Crystal & Symmetry & Functional & Magnetization M [μB/atom] \\
\hline
Ag2Bi2US6 & C2/m & r²SCAN+rVV10 & 0.0 \\
FeCo2InC & P4/mmm, tetragonal & r2SCAN & 0.8 \\
Mn3Pt12Au & P4/mmm & r2SCAN & 0.0 \\